DFT results

* cubic Ta₆GaSb (#200), 121Sb Mössbauer effect: r²SCAN isomer shift against InSb (Sb) 3.70 mm/s, quadrupole coupling (Sb) 0.00 mm/s
* tetragonal Ni₉GaSb₂ (#123), 121Sb Mössbauer effect: r²SCAN isomer shift against InSb (Sb) 2.90 mm/s, quadrupole coupling (Sb) -0.77 mm/s, field gradient Vzz (Sb) 1.76 ×10²¹ V/m², field gradient's asymmetry (Sb) 0.00